Simulation summary

We ran SevenNet-0 (machine-learned potential) on rock-salt SnTe (space group Fm-3m) and found that its unit cell volume (Z = 4) is 263.3 Å³.